Simulation summary

hexagonal InTe [P6_3/mmc, #194] | r2SCAN | unit cell volume 300.9 Å³ | number of formula units Z 4
monoclinic PbTa2O6 [C2/m, #12] | PBEsol+U | unit cell volume (18 atoms) 263.9 Å³